First-principles data

Calculations on the point defect Xe$_\text{i}$ in wurtzite zinc(II) oxide (P6$_3$mc, #186) with the study of a defect in DD-RSH-CAM (with r2SCAN's lattice and size correction) yield a DD-RSH-CAM donor ionization energy of 0.94 eV and a DD-RSH-CAM energy separation between the deepest defect level and the nearer of the VBM and CBM of 1.86 eV.
Calculations on the point defect v$_\text{S}$ in BaAg$_2$SiS$_4$ (I$\bar{4}$2m, #121) with the study of a defect in DD-RSH-CAM (with r2SCAN+rVV10's lattice and size correction) yield a DD-RSH-CAM donor ionization energy of 2.20 eV, a defect acceptor level above the VBM (DD-RSH-CAM) of 2.49 eV and a distance of the deepest anion-vacancy transition level from the closest band edge in DD-RSH-CAM of 0.39 eV.
With the study of a defect in DD-RSH-CAM (with r2SCAN's lattice and size correction), we obtain for the point defect Na$_\text{i}$ in lithium triniobate (P2$_1$/c, #14) a DD-RSH-CAM donor ionization energy of 0.94 eV and a DD-RSH-CAM energy separation between the deepest defect level and the nearer of the VBM and CBM of 0.94 eV.
With a hydrogen-like model (on r2SCAN's band mass), we obtain for the point defect Ag$_\text{i}$ in zinc aluminum sulfide Zn$_5$Al$_2$S$_8$ (I$\bar{4}$m2, #119) (remark: a hydrogen-like estimate) a DD-RSH-CAM donor ionization energy of 0.05 eV and a DD-RSH-CAM energy separation between the deepest defect level and the nearer of the VBM and CBM of 0.05 eV.
Calculations on the point defect Al$_\text{As}$ in zinc-blende gallium(III) arsenide (F$\bar{4}$3m, #216) with the study of a defect in DD-RSH-CAM (with r2SCAN's lattice and size correction) yield a DD-RSH-CAM donor ionization energy of 1.20 eV, a defect acceptor level above the VBM (DD-RSH-CAM) of 0.71 eV and a DD-RSH-CAM energy separation between the deepest defect level and the nearer of the VBM and CBM of 0.71 eV.